Computed values

crystal	symmetry	functional	remark	net magnetic moment [μB per atom]
Li2 N2 Th1	P-3m1	r2SCAN+rVV10	-	0.00
Bi1 Cs3 Te3	R3c	DFT (PBE)	-	0.00
ordered HfSnSe2.5S0.5	Pmn21	HSE06+D3	-	0.00
Heusler DyPd2Sn	-	DFT (PBE)	4f moments left out	0.00
TbOs2Si2	I4/mmm	DFT (PBE)	4f moments left out	0.00
Al1 Co1 Cu1 Pt1	P4mm	DFT (PBEsol)	-	0.27
As1 O4 V1	Cmcm	HSEsol	-	0.33
HfFe8Al4	I4/mmm	r2SCAN meta-GGA	-	1.45